## B2 O6 Sr1 Ti1 (R-3)
r²SCAN results
root mean square atomic displacement (O, ∥ c, 298 K): 0.107 Å
r.m.s. amplitude of thermal vibration of O transverse to the c-axis at T = 298 K: 0.083 Å

## Fe3 Ge1 Sn1 (R-3m)
r²SCAN results
root mean square atomic displacement (Fe, ∥ c, 298 K): 0.083 Å
r.m.s. amplitude of thermal vibration of Fe transverse to the c-axis at T = 298 K: 0.076 Å
root mean square atomic displacement (Sn, ∥ c, 298 K): 0.070 Å
r.m.s. amplitude of thermal vibration of Sn transverse to the c-axis at T = 298 K: 0.086 Å
root mean square atomic displacement (Ge, ∥ c, 298 K): 0.091 Å
r.m.s. amplitude of thermal vibration of Ge transverse to the c-axis at T = 298 K: 0.074 Å

## Cs2 O8 S2 (P21/c)
r²SCAN results
√⟨u_a²⟩ of Cs at 298 K: 0.178 Å
Cs rms displacement from equilibrium along b, ⟨u_b²⟩^(1/2), at 298 K: 0.183 Å
root mean square atomic displacement (Cs, ∥ c, 298 K): 0.164 Å
√⟨u_a²⟩ of S at 298 K: 0.156 Å
S rms displacement from equilibrium along b, ⟨u_b²⟩^(1/2), at 298 K: 0.168 Å
root mean square atomic displacement (S, ∥ c, 298 K): 0.145 Å

## La1 Pt1 (Cmcm)
r²SCAN results
√⟨u_a²⟩ of La at 298 K: 0.098 Å
La rms displacement from equilibrium along b, ⟨u_b²⟩^(1/2), at 298 K: 0.099 Å
root mean square atomic displacement (La, ∥ c, 298 K): 0.103 Å
√⟨u_a²⟩ of Pt at 298 K: 0.109 Å
Pt rms displacement from equilibrium along b, ⟨u_b²⟩^(1/2), at 298 K: 0.108 Å
root mean square atomic displacement (Pt, ∥ c, 298 K): 0.102 Å

## Co1 Fe1 Mn6 (P4/mmm)
r²SCAN results
root mean square atomic displacement (Mn, ∥ c, 298 K): 0.078 Å
r.m.s. amplitude of thermal vibration of Mn transverse to the c-axis at T = 298 K: 0.070 Å
root mean square atomic displacement (Fe, ∥ c, 298 K): 0.070 Å
r.m.s. amplitude of thermal vibration of Fe transverse to the c-axis at T = 298 K: 0.066 Å
root mean square atomic displacement (Co, ∥ c, 298 K): 0.072 Å
r.m.s. amplitude of thermal vibration of Co transverse to the c-axis at T = 298 K: 0.064 Å

## Mn1 O3 Rb2 (Cmcm)
r2SCAN+U results
√⟨u_a²⟩ of Rb at 298 K: 0.124 Å
Rb rms displacement from equilibrium along b, ⟨u_b²⟩^(1/2), at 298 K: 0.119 Å
root mean square atomic displacement (Rb, ∥ c, 298 K): 0.133 Å
√⟨u_a²⟩ of Mn at 298 K: 0.086 Å
Mn rms displacement from equilibrium along b, ⟨u_b²⟩^(1/2), at 298 K: 0.082 Å
root mean square atomic displacement (Mn, ∥ c, 298 K): 0.070 Å

## monoclinic CsSnCl3
r2SCAN+rVV10 results
√⟨u_a²⟩ of Cs at 298 K: 0.220 Å
Cs rms displacement from equilibrium along b, ⟨u_b²⟩^(1/2), at 298 K: 0.197 Å
root mean square atomic displacement (Cs, ∥ c, 298 K): 0.190 Å
√⟨u_a²⟩ of Sn at 298 K: 0.178 Å
Sn rms displacement from equilibrium along b, ⟨u_b²⟩^(1/2), at 298 K: 0.189 Å
root mean square atomic displacement (Sn, ∥ c, 298 K): 0.199 Å

## Bi1 O1 Sb1 Sr4 (I4mm)
r2SCAN+rVV10 results
root mean square atomic displacement (O, ∥ c, 298 K): 0.154 Å
r.m.s. amplitude of thermal vibration of O transverse to the c-axis at T = 298 K: 0.086 Å

## HfZrS4 (C2/m)
r2SCAN+rVV10 results
√⟨u_a²⟩ of Hf at 298 K: 0.122 Å
Hf rms displacement from equilibrium along b, ⟨u_b²⟩^(1/2), at 298 K: 0.078 Å
root mean square atomic displacement (Hf, ∥ c, 298 K): 0.081 Å
√⟨u_a²⟩ of Zr at 298 K: 0.135 Å
Zr rms displacement from equilibrium along b, ⟨u_b²⟩^(1/2), at 298 K: 0.078 Å
root mean square atomic displacement (Zr, ∥ c, 298 K): 0.083 Å